First-principles data

lithium zinc iron fluoride (LiZnFeF6) (P321, No. 150); r2SCAN+U; E_hull: 0.0 meV per atom; mass density: 4.20 g/cm3